Simulation summary

Crystal & Symmetry & Functional & Volume [Å³ per atom] \\
\hline
BiScS2 & R-3m & r2SCAN+rVV10 & 24.4 \\
Mg2Pd4AuSb & R-3m & r²SCAN & 16.4 \\
KCr7O12 & R-3 & r²SCAN & 9.8 \\
Li2TeF6 & P-31c & SevenNet-0 (machine-learned potential) & 12.7 \\